First-principles data

DFT-r2SCAN run on filled skutterudite CePt4Ge12 finished: magnetization M = 0.0 Bohr magnetons per atom
DFT-r2SCAN run on SrRh3As2 in C2/m finished: magnetization M = 0.0 Bohr magnetons per atom
DFT-PBEsol run on CePt2Zn3 in P6/mmm, -2% biaxial strain in the (0001) plane finished: magnetization M = 0.1 Bohr magnetons per atom
DFT-HSE06 run on Ca2TaMoO6 in P2_1/c, #14 finished: magnetization M = 0.0 Bohr magnetons per atom
DFT-r2SCAN run on thallium metaniobate in R3m, #160 finished: magnetization M = 0.0 Bohr magnetons per atom
DFT-PBEsol run on MoVPt2S8 in P2, #3, on the lattice of MoVPt2Se8 finished: magnetization M = 0.1 Bohr magnetons per atom
DFT-r2SCAN run on Pb4PtIr3O14 in Pmna, #53 finished: magnetization M = 0.0 Bohr magnetons per atom
r2SCAN+U run on NiPdPt2O6 in Cmmm, #65 finished: magnetization M = 0.0 Bohr magnetons per atom
DFT-r2SCAN run on Ca3As2 in R-3c finished: magnetization M = 0.0 Bohr magnetons per atom
DFT-r2SCAN run on Lu2Rh2O7 pyrochlore finished: magnetization M = 0.2 Bohr magnetons per atom
r2SCAN+rVV10 run on AlGe2AsO8 in Cmmm, #65 finished: magnetization M = 0.0 Bohr magnetons per atom
DFT-r2SCAN run on lutetium molybdate in Pbcn, #60 finished: magnetization M = 0.0 Bohr magnetons per atom
r2SCAN+rVV10 run on orthorhombic yttrium tungstate in Pbcn, #60 finished: magnetization M = 0.0 Bohr magnetons per atom
r2SCAN+rVV10 run on FeSnPb2O6 in R-3, R-3 order with 100% unlike pairs finished: magnetization M = 0.4 Bohr magnetons per atom
DFT-PBEsol run on copper diarsenate in C2/m, #12, -0.8% uniaxial strain along [001] finished: magnetization M = 0.2 Bohr magnetons per atom
r2SCAN+rVV10 run on Cu5SeS4 in P-3m1 finished: magnetization M = 0.0 Bohr magnetons per atom